Within r²SCAN+rVV10, Na3Sr3GaP4 [P63mc] (at 300 K) is found to have a frequency at 50% cumulative lattice thermal conductivity for 100 nm grains of 43 cm-1 and a frequency at 90% cumulative lattice thermal conductivity for 100 nm grains of 150 cm-1. MnRhTeO6 [P-31c, trigonal] (at 300 K) was studied in r²SCAN+U, where its frequency at 50% cumulative lattice thermal conductivity for 100 nm grains equals 95 cm-1 and its frequency at 90% cumulative lattice thermal conductivity for 100 nm grains equals 224 cm-1. Within r²SCAN, ScAlO3 [R-3, rhombohedral] (at 600 K) is found to have a frequency at 50% cumulative lattice thermal conductivity for 100 nm grains of 139 cm-1 and a frequency at 90% cumulative lattice thermal conductivity for 100 nm grains of 390 cm-1. Within r²SCAN, monoclinic Mg2NiH4 (at 300 K) is found to have a frequency at 50% cumulative lattice thermal conductivity for 100 nm grains of 81 cm-1 and a frequency at 90% cumulative lattice thermal conductivity for 100 nm grains of 196 cm-1. Within r²SCAN+U, Ba2MnTiO6 [R-3m, rhombohedral] (at 300 K) is found to have a frequency at 50% cumulative lattice thermal conductivity for 100 nm grains of 74 cm-1 and a frequency at 90% cumulative lattice thermal conductivity for 100 nm grains of 313 cm-1. FeAl(BO3)2 [R-3, rhombohedral] (at 600 K) was studied in r²SCAN+U, where its frequency at 50% cumulative lattice thermal conductivity for 100 nm grains equals 159 cm-1 and its frequency at 90% cumulative lattice thermal conductivity for 100 nm grains equals 385 cm-1. Li3BO3 [P21/c, monoclinic] (at 600 K) was studied in r²SCAN, where its frequency at 50% cumulative lattice thermal conductivity for 100 nm grains equals 101 cm-1 and its frequency at 90% cumulative lattice thermal conductivity for 100 nm grains equals 273 cm-1. Within r²SCAN, PbCdOCl2 [P21/c, monoclinic] (at 300 K) is found to have a frequency at 50% cumulative lattice thermal conductivity for 100 nm grains of 31 cm-1 and a frequency at 90% cumulative lattice thermal conductivity for 100 nm grains of 346 cm-1. Within r²SCAN, Ca2YbRuO6 [P21/c, monoclinic] (at 300 K) is found to have a frequency at 50% cumulative lattice thermal conductivity for 100 nm grains of 73 cm-1 and a frequency at 90% cumulative lattice thermal conductivity for 100 nm grains of 207 cm-1. Within r²SCAN+rVV10, RhSb3S8 [R-3m, rhombohedral] (at 300 K) is found to have a frequency at 50% cumulative lattice thermal conductivity for 100 nm grains of 60 cm-1 and a frequency at 90% cumulative lattice thermal conductivity for 100 nm grains of 137 cm-1. Within r²SCAN+U, MnSnTeO6 [P-31c, trigonal] (at 600 K) is found to have a frequency at 50% cumulative lattice thermal conductivity for 100 nm grains of 84 cm-1 and a frequency at 90% cumulative lattice thermal conductivity for 100 nm grains of 263 cm-1. Within r²SCAN+rVV10, SrCd2Sb2 [P-3m1, trigonal] (at 300 K) is found to have a frequency at 50% cumulative lattice thermal conductivity for 100 nm grains of 38 cm-1 and a frequency at 90% cumulative lattice thermal conductivity for 100 nm grains of 103 cm-1. Within r²SCAN+U, NiPt2O6 [P-31m, trigonal] (at 300 K) is found to have a frequency at 50% cumulative lattice thermal conductivity for 100 nm grains of 103 cm-1 and a frequency at 90% cumulative lattice thermal conductivity for 100 nm grains of 212 cm-1. As2OS2 [P1, triclinic] (at 300 K) was studied in r²SCAN+rVV10, where its frequency at 50% cumulative lattice thermal conductivity for 100 nm grains equals 44 cm-1 and its frequency at 90% cumulative lattice thermal conductivity for 100 nm grains equals 333 cm-1. rosiaite-type SrSb2O6 (at 600 K) was studied in r²SCAN, where its frequency at 50% cumulative lattice thermal conductivity for 100 nm grains equals 86 cm-1 and its frequency at 90% cumulative lattice thermal conductivity for 100 nm grains equals 303 cm-1. BaAu2SiSe3S [P1, triclinic] (at 300 K) was studied in r²SCAN+rVV10, where its frequency at 50% cumulative lattice thermal conductivity for 100 nm grains equals 30 cm-1 and its frequency at 90% cumulative lattice thermal conductivity for 100 nm grains equals 72 cm-1.